Computed values

1. MgCu₂In₂ in #59: r²SCAN 11 component of the elastic stiffness tensor in Voigt notation 149 GPa, 12 component of the elastic stiffness tensor in Voigt notation 31.8 GPa, 13 component of the elastic stiffness tensor in Voigt notation 61.7 GPa, 22 component of the elastic stiffness tensor in Voigt notation 138 GPa, 23 component of the elastic stiffness tensor in Voigt notation 48.0 GPa, 33 component of the elastic stiffness tensor in Voigt notation 131 GPa
2. Ti₄Ni₃Pd₂ in #12: r²SCAN 46 component of the elastic stiffness tensor in Voigt notation 8.5 GPa
3. orthorhombic Al₂W₃O₁₂: r²SCAN 44 component of the elastic stiffness tensor in Voigt notation 52.6 GPa, 55 component of the elastic stiffness tensor in Voigt notation 35.6 GPa, 66 component of the elastic stiffness tensor in Voigt notation 33.0 GPa
4. Re₄Si₇ in #8: r²SCAN 46 component of the elastic stiffness tensor in Voigt notation 8.4 GPa
5. AgW2O2F9 in P2/c: r2SCAN+rVV10 11 component of the elastic stiffness tensor in Voigt notation 60.8 GPa, 12 component of the elastic stiffness tensor in Voigt notation 14.7 GPa, 13 component of the elastic stiffness tensor in Voigt notation 15.6 GPa, 22 component of the elastic stiffness tensor in Voigt notation 45.4 GPa, 23 component of the elastic stiffness tensor in Voigt notation 9.6 GPa, 33 component of the elastic stiffness tensor in Voigt notation 41.1 GPa
6. ZnAl₂Se₂S₂ in #5: r²SCAN 46 component of the elastic stiffness tensor in Voigt notation 0.0 GPa
7. ZrTaO₄ in #14: r²SCAN 44 component of the elastic stiffness tensor in Voigt notation 122 GPa, 55 component of the elastic stiffness tensor in Voigt notation 76.8 GPa, 66 component of the elastic stiffness tensor in Voigt notation 160 GPa, 25 component of the elastic stiffness tensor in Voigt notation -22.3 GPa
8. Hf₄In₂BN in #164: r²SCAN 11 component of the elastic stiffness tensor in Voigt notation 250 GPa, 12 component of the elastic stiffness tensor in Voigt notation 77.3 GPa, 13 component of the elastic stiffness tensor in Voigt notation 66.6 GPa, 33 component of the elastic stiffness tensor in Voigt notation 245 GPa, 44 component of the elastic stiffness tensor in Voigt notation 85.9 GPa, 14 component of the elastic stiffness tensor in Voigt notation 0.9 GPa
9. SbPS in #1: r2SCAN+rVV10 11 component of the elastic stiffness tensor in Voigt notation 29.1 GPa, 12 component of the elastic stiffness tensor in Voigt notation 4.8 GPa, 13 component of the elastic stiffness tensor in Voigt notation 21.6 GPa, 22 component of the elastic stiffness tensor in Voigt notation 29.2 GPa, 23 component of the elastic stiffness tensor in Voigt notation 14.5 GPa, 33 component of the elastic stiffness tensor in Voigt notation 77.3 GPa
10. Li₃VO₄·8H₂O in #1: r2SCAN+rVV10 11 component of the elastic stiffness tensor in Voigt notation 72.4 GPa, 12 component of the elastic stiffness tensor in Voigt notation 29.9 GPa, 13 component of the elastic stiffness tensor in Voigt notation 29.2 GPa, 22 component of the elastic stiffness tensor in Voigt notation 61.9 GPa, 23 component of the elastic stiffness tensor in Voigt notation 36.7 GPa, 33 component of the elastic stiffness tensor in Voigt notation 61.2 GPa
11. LiH₂F₃ in #62: r2SCAN+rVV10 11 component of the elastic stiffness tensor in Voigt notation 90.5 GPa, 12 component of the elastic stiffness tensor in Voigt notation 16.5 GPa, 13 component of the elastic stiffness tensor in Voigt notation 14.7 GPa, 22 component of the elastic stiffness tensor in Voigt notation 64.6 GPa, 23 component of the elastic stiffness tensor in Voigt notation 18.4 GPa, 33 component of the elastic stiffness tensor in Voigt notation 79.3 GPa
12. Ba4Ag2Au in C2/m: r²SCAN 11 component of the elastic stiffness tensor in Voigt notation 36.0 GPa, 12 component of the elastic stiffness tensor in Voigt notation 14.4 GPa, 13 component of the elastic stiffness tensor in Voigt notation 13.5 GPa, 22 component of the elastic stiffness tensor in Voigt notation 34.6 GPa, 23 component of the elastic stiffness tensor in Voigt notation 14.6 GPa, 33 component of the elastic stiffness tensor in Voigt notation 17.2 GPa
13. ordered Cd₀.₅Zn₀.₅O in #36: r²SCAN 44 component of the elastic stiffness tensor in Voigt notation 51.1 GPa, 55 component of the elastic stiffness tensor in Voigt notation 38.5 GPa, 66 component of the elastic stiffness tensor in Voigt notation 12.4 GPa
14. SnNbS2 in P63/mmc: r²SCAN 11 component of the elastic stiffness tensor in Voigt notation 154 GPa, 12 component of the elastic stiffness tensor in Voigt notation 51.8 GPa, 13 component of the elastic stiffness tensor in Voigt notation 21.4 GPa, 33 component of the elastic stiffness tensor in Voigt notation 190 GPa, 44 component of the elastic stiffness tensor in Voigt notation 11.9 GPa
15. NiRh2Pt6 in C2/m: r²SCAN 44 component of the elastic stiffness tensor in Voigt notation 111 GPa, 55 component of the elastic stiffness tensor in Voigt notation 83.4 GPa, 66 component of the elastic stiffness tensor in Voigt notation 121 GPa, 15 component of the elastic stiffness tensor in Voigt notation 13.1 GPa, 25 component of the elastic stiffness tensor in Voigt notation 2.1 GPa, 35 component of the elastic stiffness tensor in Voigt notation -27.1 GPa
16. V₆Mo₅Pd in #71: r²SCAN 11 component of the elastic stiffness tensor in Voigt notation 348 GPa, 12 component of the elastic stiffness tensor in Voigt notation 144 GPa, 13 component of the elastic stiffness tensor in Voigt notation 205 GPa, 22 component of the elastic stiffness tensor in Voigt notation 413 GPa, 23 component of the elastic stiffness tensor in Voigt notation 143 GPa, 33 component of the elastic stiffness tensor in Voigt notation 353 GPa
17. MnNbSe₄ in #10: r2SCAN+rVV10 11 component of the elastic stiffness tensor in Voigt notation 88.0 GPa, 12 component of the elastic stiffness tensor in Voigt notation 24.9 GPa, 13 component of the elastic stiffness tensor in Voigt notation 19.4 GPa, 22 component of the elastic stiffness tensor in Voigt notation 102 GPa, 23 component of the elastic stiffness tensor in Voigt notation 17.0 GPa, 33 component of the elastic stiffness tensor in Voigt notation 36.7 GPa
18. PtSbS₄ in #12: r2SCAN+rVV10 44 component of the elastic stiffness tensor in Voigt notation 32.6 GPa, 55 component of the elastic stiffness tensor in Voigt notation 13.4 GPa, 66 component of the elastic stiffness tensor in Voigt notation 8.8 GPa, 15 component of the elastic stiffness tensor in Voigt notation -3.4 GPa, 25 component of the elastic stiffness tensor in Voigt notation -1.9 GPa, 35 component of the elastic stiffness tensor in Voigt notation -11.1 GPa
19. Mg(VO)₂(PO₄)₂·4H₂O in #87: r2SCAN+U 16 component of the elastic stiffness tensor in Voigt notation 0.7 GPa
20. C₁₇H₂₀O in #9: r2SCAN+rVV10 46 component of the elastic stiffness tensor in Voigt notation -1.6 GPa
21. PtAg8 in I4/mmm: r²SCAN 11 component of the elastic stiffness tensor in Voigt notation 171 GPa, 12 component of the elastic stiffness tensor in Voigt notation 75.5 GPa, 13 component of the elastic stiffness tensor in Voigt notation 104 GPa, 33 component of the elastic stiffness tensor in Voigt notation 143 GPa, 44 component of the elastic stiffness tensor in Voigt notation 54.9 GPa, 66 component of the elastic stiffness tensor in Voigt notation 20.9 GPa
22. Rh₃Te₂ in #63: r²SCAN 44 component of the elastic stiffness tensor in Voigt notation 66.1 GPa, 55 component of the elastic stiffness tensor in Voigt notation 63.2 GPa, 66 component of the elastic stiffness tensor in Voigt notation 51.5 GPa
23. WO3 in P21/c: r²SCAN 11 component of the elastic stiffness tensor in Voigt notation 159 GPa, 12 component of the elastic stiffness tensor in Voigt notation 63.4 GPa, 13 component of the elastic stiffness tensor in Voigt notation 37.0 GPa, 22 component of the elastic stiffness tensor in Voigt notation 97.4 GPa, 23 component of the elastic stiffness tensor in Voigt notation 18.9 GPa, 33 component of the elastic stiffness tensor in Voigt notation 170 GPa
24. C₇H₁₃ClN₂O in #2: r2SCAN+rVV10 44 component of the elastic stiffness tensor in Voigt notation 3.4 GPa, 55 component of the elastic stiffness tensor in Voigt notation 8.3 GPa, 66 component of the elastic stiffness tensor in Voigt notation 3.0 GPa, 14 component of the elastic stiffness tensor in Voigt notation -0.7 GPa, 15 component of the elastic stiffness tensor in Voigt notation 2.6 GPa, 16 component of the elastic stiffness tensor in Voigt notation 0.7 GPa